First-principles data

hexagonal SrLi2Al3 (P6/mmm, No. 191) | hybrid DFT (HSE06) | unit-cell volume (Z = 1) 122.8 Å³
orthorhombic Hf3FeSi3 (Cmcm, No. 63) | DFT (r2SCAN) | unit-cell volume (Z = 4) 449.1 Å³ | volume per atom 16.04 Å³
SrTiO3 (P4mm) | revPBE | unit-cell volume 63.08 Å³ | number of atoms in the cell 5 | volume per atom 12.62 Å³
lautite (CuAsS) | hybrid DFT (HSE06) | unit-cell volume (Z = 4) 236.2 Å³
tetragonal Hf4CoCu (P4/mmm, No. 123) | DFT (r2SCAN) | unit-cell volume 109.3 Å³ | number of formula units Z 1
rhombohedral Lu2CoNi3 (R-3m, No. 166) | hybrid DFT (HSE06) | unit-cell volume (hexagonal axes, Z = 3) 272.6 Å³
monoclinic C10H19NO (P21, No. 4) | r2SCAN+rVV10 | unit-cell volume 464.4 Å³ | number of atoms in the cell 62
SrLa15Ni8O32 (P1) | r2SCAN+U | unit-cell volume (56 atoms) 758.8 Å³ | volume per atom 13.55 Å³
Ag6S2Se (I4/mmm) | HISS | unit-cell volume (18 atoms) 372.2 Å³
ZnF2 (Pbcn) | PBE+D3(BJ) | unit-cell volume 141.1 Å³ | number of formula units Z 4
rhombohedral CuBiSe2 (R3m, No. 160) | PET-MAD-S 1.6 (machine-learned potential) | unit-cell volume (hexagonal axes, Z = 3) 325.9 Å³
ZrTi3N4 (Cmmm) | PET-MAD-S 1.6 (machine-learned potential) | unit-cell volume 163.6 Å³ | number of formula units Z 2
ilmenite-type ZnGeO3 (R-3) | DFT (PBEsol) | unit-cell volume (hexagonal axes, 30 atoms) 298.2 Å³ | volume per atom 9.939 Å³
orthorhombic GaCl2F (Ama2, No. 40) | r2SCAN+rVV10 | unit-cell volume 456.3 Å³ | number of atoms in the cell 16
tetragonal LaPtSiN (P4/nmm, No. 129) | DFT (r2SCAN) | unit-cell volume (Z = 2) 134.0 Å³
orthorhombic MnCr5 (Cmmm, No. 65) | PET-OMat-S (machine-learned potential) | unit-cell volume (Z = 2) 137.8 Å³ | volume per atom 11.48 Å³
orthorhombic Sc2AlN3 (Immm, No. 71) | DFT (PBEsol) | unit-cell volume (12 atoms) 123.5 Å³
KF·2H2O (P4mm) | r2SCAN+rVV10 | unit-cell volume 77.68 Å³ | number of atoms in the cell 8 | volume per atom 9.710 Å³
Bi2O3 (P-3m1) | PBE+D4 | unit-cell volume 78.26 Å³ | number of formula units Z 1
tetragonal Ta3Cr5 (P4/mmm, No. 123) | MACE-MPA-0 (machine-learned potential) | unit-cell volume 113.9 Å³ | number of atoms in the cell 8
orthorhombic MnPd2 (Immm, No. 71) | OFR2 (remark: not the ground state) | unit-cell volume 87.80 Å³ | number of formula units Z 2
rhombohedral Li3O2 (R-3m, No. 166) | DFT (PBEsol) (remark: doubtful) | unit-cell volume (hexagonal axes, 15 atoms) 210.3 Å³
scheelite-type ScVO4 (I41/a) | PET-OMAD-S (machine-learned potential) | unit-cell volume 246.6 Å³ | number of formula units Z 4
alpha-CsPbI3 (Pm-3m) | PET-OMat-S (machine-learned potential) | unit-cell volume (Z = 1) 261.6 Å³
Pb3SSe2 (Immm) | MACE-MPA-0 (machine-learned potential) | unit-cell volume 351.0 Å³ | number of formula units Z 2
monoclinic SrTi(PO4)2 (C2/c, No. 15) | DFT (r2SCAN) | unit-cell volume (48 atoms) 623.5 Å³
KNaYScTe4 (P2/m) | DFT (LDA) | unit-cell volume 242.4 Å³ | number of atoms in the cell 8 | volume per atom 30.30 Å³
tetragonal gallium orthoniobate (I-4m2, No. 119) | DFT (PBEsol) | unit-cell volume 145.9 Å³ | number of atoms in the cell 12 | volume per atom 12.16 Å³
monoclinic Au2AgCuIn2 (C2, No. 5) | hybrid DFT (HSE06) | unit-cell volume 223.8 Å³ | number of formula units Z 2
CaMg2F6 (Pbcn) | DFT (r2SCAN) | unit-cell volume (36 atoms) 421.6 Å³
2H-molybdenum(IV) telluride (P63/mmc, No. 194) | DFT (r2SCAN) | unit-cell volume (Z = 2) 162.1 Å³ | volume per atom 27.01 Å³
CdZn2In2O6 (R3m) | MACE-MPA-0+D3(BJ) (machine-learned potential) | unit-cell volume (hexagonal axes) 454.8 Å³ | number of atoms in the cell 33 | volume per atom 13.78 Å³